Calculated properties

At the PET-OMAD-S (machine-learned potential) level, hexagonal SnNaP (P6₃mc, #186) (remark: without LO-TO splitting) shows an ω_max(Γ) of 313 cm⁻¹. According to PBEsol, NaN3 (R-3m) (at 10 GPa) (remark: without LO-TO splitting) has an ω_max(Γ) of 2367 cm⁻¹. According to r2SCAN+rVV10, orthorhombic Pd₃Cs₂S₄ (Fmmm, #69) (remark: without LO-TO splitting) has an ω_max(Γ) of 358 cm⁻¹. At the PBEsol level, trigonal Ge₃SSeTe (P3m1, #156) (remark: without LO-TO splitting) shows an ω_max(Γ) of 216 cm⁻¹. At the PBEsol level, InGaN2 (P-4m2) (remark: without LO-TO splitting) shows an ω_max(Γ) of 611 cm⁻¹. At the r2SCAN+rVV10 level, tetragonal cesium sodium lanthanum bromide (I4/m, #87) (remark: without LO-TO splitting) shows an ω_max(Γ) of 183 cm⁻¹. At the PET-OMAD-S (machine-learned potential) level, trigonal ZnCdMgTe₃ (P3m1, #156) (remark: without LO-TO splitting) shows an ω_max(Γ) of 262 cm⁻¹. According to PBEsol, rhombohedral lithium bifluoride (R-3m, #166) (remark: without LO-TO splitting) has an ω_max(Γ) of 1773 cm⁻¹. According to PET-OMat-S (machine-learned potential), trigonal Ga₂Al₃YN₆ (P3m1, #156) (under biaxial strain of -2.4% in the (0001) plane) (remark: without LO-TO splitting) has an ω_max(Γ) of 748 cm⁻¹. According to PBEsol, rhombohedral LaKO₂ (R-3m, #166) (remark: without LO-TO splitting) has an ω_max(Γ) of 413 cm⁻¹. According to PET-MAD-S 1.6 (machine-learned potential), Cu2MoRu (P4/mmm) (remark: without LO-TO splitting) has an ω_max(Γ) of 231 cm⁻¹. According to r2SCAN+rVV10, orthorhombic BiSbSe₂S (Pnma, #62) (remark: without LO-TO splitting) has an ω_max(Γ) of 315 cm⁻¹. According to PET-OMAD-S (machine-learned potential), rhombohedral LaRbS₂ (R-3m, #166) (remark: without LO-TO splitting) has an ω_max(Γ) of 202 cm⁻¹. At the r2SCAN+rVV10 level, triclinic ordered W₀.₅Mo₀.₅O₃ (P1, #1) (remark: without LO-TO splitting) shows an ω_max(Γ) of 1021 cm⁻¹. According to PET-MAD-S 1.6 (machine-learned potential), trigonal TaAlCN (P3m1, #156) (remark: without LO-TO splitting) has an ω_max(Γ) of 772 cm⁻¹. According to LDA, cubic NbW (Pm-3m, #221) (remark: without LO-TO splitting) has an ω_max(Γ) of 239 cm⁻¹.